First-principles data

At the r2SCAN, harmonic, at constant volume level, Ba6ThO8 (Fm-3m) shows a r2SCAN harmonic phonon heat capacity at 298 K of 342 J/(mol K).